| compound | space group | theory | result |
|---|---|---|---|
| TbCoSi | P4/nmm | r2SCAN | largest sphere-integrated spin magnetic moment (4f moments omitted) 0.91 μ_B |
| ErMn2 | P63/mmc | r2SCAN | largest sphere-integrated spin magnetic moment (4f moments omitted) 3.83 μ_B; energy difference E_non-AM − E_AM between the most stable non-altermagnetic and altermagnetic orders -57 meV per magnetic atom |